Computed values

Ca4N in P-3m1
functional: BEEF-vdW
conventional cell volume: 155.0 Å³
number of atoms in the cell: 5

hafnium(IV) chloride in P2/c
functional: PET-OMAD-S+D3(BJ) (machine-learned potential)
cell volume V (Z = 2): 254.0 Å³
volume per atom: 25.40 Å³

Au₄Mg₄Ba in P4₂/nmc
functional: DFT (r2SCAN)
conventional cell volume: 416.5 Å³
number of formula units Z: 2

CuYO₂ in C2/m
functional: r²SCAN+U
unit cell volume (32 atoms): 525.4 Å³